First-principles data

Q: What does r²SCAN+rVV10 give for Br3KSe (space group P21/m)?
A: The electron DOS mass mde is 5.4 m0, the 300 K effective density of conduction-band states NC is 3.2e+20 per cm³, the gap to the next-higher conduction band is 0.02 eV, the effective mass of holes is 3.4 m0, the m*_DOS,h is 4.8 m0 and the effective valence band density of states (300 K) is 2.7e+20 per cm³.

Q: What does r2SCAN give for Sr2HgNpO6 (space group C2/m)?
A: The electron DOS mass mde is 3.1 m0, the 300 K effective density of conduction-band states NC is 1.3e+20 per cm³, the splitting between the lowest CB and the next like-spin CB is 0.29 eV, the effective mass of holes is 3.1 m0, the m*_DOS,h is 5.2 m0 and the effective valence band density of states (300 K) is 3e+20 per cm³.